Simulation summary

At the r2SCAN level, Mn₄Ni₁₅Ga intermetallic (space group P4/mmm) shows a manganese 3d density of states at the Fermi energy per eV per manganese atom of 0.20, a nickel 3d density of states at the Fermi energy per eV per nickel atom of 0.44, a gallium 4s density of states at the Fermi energy per eV per gallium atom of 0.066 and a gallium 4p density of states at the Fermi energy per eV per gallium atom of 0.18.

At the r2SCAN level, YTiAu₄ intermetallic (space group P4/mmm) shows an yttrium 4d density of states at the Fermi energy per eV per yttrium atom of 0.33, a titanium 3d density of states at the Fermi energy per eV per titanium atom of 1.16 and a gold 5d density of states at the Fermi energy per eV per gold atom of 0.036.

At the r2SCAN level, SrGa₄Al₂ intermetallic (space group Immm) shows a strontium 4d density of states at the Fermi energy per eV per strontium atom of 0.51, a gallium 4s density of states at the Fermi energy per eV per gallium atom of 0.037, a gallium 4p density of states at the Fermi energy per eV per gallium atom of 0.21 and an aluminum 3p density of states at the Fermi energy per eV per aluminum atom of 0.20.

At the r2SCAN level, Ti₂RhSn intermetallic (space group P4/mmm) shows a titanium 3d density of states at the Fermi energy per eV per titanium atom of 0.73, a rhodium 4d density of states at the Fermi energy per eV per rhodium atom of 0.42, a tin 5s density of states at the Fermi energy per eV per tin atom of 0.020 and a tin 5p density of states at the Fermi energy per eV per tin atom of 0.19.